Calculated properties

AuS2 in Fmmm | LDA (remark: doubtful: it relaxed to a cell whose proportions differ from the given one's by over 8%) | unit-cell volume 224.6 Å³ | number of atoms in the cell 12
PdZn2Al in P6_3/mmc, No. 194 | PET-OMat-S (machine-learned potential) | unit-cell volume 126.4 Å³ | number of atoms in the cell 8 | volume per atom 15.80 Å³
9R-zinc monosulfide in R3m, No. 160 | SevenNet-l3i5 (machine-learned potential) | unit-cell volume (hexagonal axes, 18 atoms) 364.7 Å³
SbPSe4 in P-1 | rev-vdW-DF2 | unit-cell volume (12 atoms) 323.4 Å³ | volume per atom 26.95 Å³
BiInO2S in P4mm | PBEsol | unit-cell volume (Z = 1) 90.70 Å³
RhCoHgGa in F-43m, No. 216 | MACE-MPA-0 (machine-learned potential) | unit-cell volume (16 atoms) 241.6 Å³
RbKS2 in P-62m, No. 189 | r2SCAN+rVV10 | unit-cell volume 382.2 Å³ | number of formula units Z 3
Mg2Cu3Ge in R-3m | PET-OMat-S (machine-learned potential) | unit-cell volume (hexagonal axes) 270.2 Å³ | number of formula units Z 3
Mn5HgS2Te4 in P3m1, No. 156 | PET-OMat-S (machine-learned potential) (remark: not the ground state) | unit-cell volume 350.5 Å³ | number of formula units Z 1
HoScHg in Pnma, No. 62 | PBEsol | unit-cell volume 286.7 Å³ | number of atoms in the cell 12
Cs2As3 in Fddd, No. 70 | r²SCAN | unit-cell volume 3244 Å³ | number of formula units Z 16
Zr3S4Te2 in P3m1, No. 156 | r2SCAN+D3(BJ) | unit-cell volume 228.1 Å³ | number of formula units Z 1
PtSi in P63/mmc | r²SCAN | unit-cell volume 63.34 Å³ | number of atoms in the cell 4
Rh3Ge2 in P-3m1, No. 164 | GAM | unit-cell volume (5 atoms) 76.42 Å³
Cu3Sn in Pmmn, No. 59 | PBE | unit-cell volume (Z = 2) 117.2 Å³
KBaSbO4 in I4mm, No. 107 | r²SCAN | unit-cell volume (Z = 2) 218.1 Å³ | volume per atom 15.58 Å³
CsIF2 in R-3m, No. 166 | HSE06 | unit-cell volume (hexagonal axes) 408.3 Å³ | number of formula units Z 3
CsLi2Pt6 in P-62m, No. 189 | PBE | unit-cell volume (9 atoms) 199.3 Å³
SnGeSTe in Cm, No. 8 | PBE | unit-cell volume 216.0 Å³ | number of formula units Z 2 | volume per atom 27.00 Å³
YLuCu2Te4 in P2/m, No. 10 | PBEsol | unit-cell volume (8 atoms) 211.1 Å³
CsRb2KH4 in P4/mmm, No. 123 | PBEsol | unit-cell volume (8 atoms) 212.8 Å³
FePtPdNi in Pmm2, No. 25 | MACE-MPA-0 (machine-learned potential) | unit-cell volume 165.2 Å³ | number of atoms in the cell 12
Cd3Pt4In in I4/mmm | PBEsol | unit-cell volume 268.3 Å³ | number of atoms in the cell 16
Ti2CuAg3 in P-6m2, No. 187 | vdW-DF-cx | unit-cell volume (6 atoms) 94.17 Å³